DFT results

1. V11Cr [Cmmm], (010) surface plane, film 6.3 angstroms in thickness: r2SCAN+rVV10 E_vac − EF 5.0 eV
2. ScMn4Al8 [I4/mmm], (101) surface plane, outermost layer Al, subsurface Al and Mn2Al2: DFT (r2SCAN) E_vac − EF 4.4 eV
3. CaCuP [P63/mmc], (0001) surface plane, outermost layer a half layer of Ca, subsurface CuP: DFT (r2SCAN) E_vac − EF 2.0 eV
4. CaAu4Al8Si [P4mm], (001) surface, ending in half a plane of Ca over Si: DFT (r2SCAN) E_vac − EF 3.0 eV
5. CeRu2P2 [I4/mmm], (100) surface, 4.0 Å film: TASK E_vac − EF 3.8 eV
6. ordered AgTe1.5S0.5 [Cc], (100) surface plane, outermost layer 0.5 Ag (out of AgTe), subsurface Te2S: r2SCAN+rVV10 E_vac − EF 5.2 eV
7. CuCr2S4 [Fd-3m], (100) surface plane: DFT (r2SCAN) E_vac − EF 5.8 eV
8. TiRh3, (111) film, about 13 Å thick, with Ir for the outermost Rh: DFT (LDA) E_vac − EF 4.9 eV
9. Ti2TlC MAX phase, (10-11) surface plane, outermost layer Ti, subsurface C: DFT (r2SCAN) E_vac − EF 3.3 eV
10. Ta4Mo3 [C2/m], (100) surface plane, film 5.1 angstroms in thickness: r2SCAN+rVV10 E_vac − EF 4.3 eV
11. Zr2W3Os [R-3m], (11-26) surface plane: DFT (r2SCAN) E_vac − EF 3.8 eV
12. TiWRe [Cmcm], (010) surface plane: DFT (r2SCAN) E_vac − EF 4.8 eV
13. Cu3Sn [Pm-3m], (110) surface plane, outermost layer a half layer of Cu, subsurface CuSn: DFT (r2SCAN) E_vac − EF 4.4 eV
14. Ni2Zn3Ge [Fd-3m], (100) surface plane, outermost layer a half layer of Zn, subsurface Zn: DFT (r2SCAN) E_vac − EF 4.3 eV
15. MnPd4 [I4/m], (110) surface plane, film 8.6 angstroms in thickness: N12 (remark: not the ground state) E_vac − EF 4.5 eV
16. Zr3AlC2 MAX phase, (10-10) surface plane, outermost layer ZrC, subsurface ZrC: DFT (r2SCAN) E_vac − EF 3.9 eV